r2SCAN+rVV10 with HSE06 band edges gives a GaP(110)/cubic ZnS(110) stack a VBM of GaP relative to ZnS of 1.13 eV. In experiments on the interface of ZnS with GaP, the valence band offset is 0.83 eV (GaP's edge is the higher).

r2SCAN+rVV10 with HSE06 band edges gives a LaSF(001)/Cs₂O(10-14) stack a VBM of LaSF relative to Cs₂O of -1.96 eV and a CBM of LaSF relative to Cs₂O of -1.88 eV.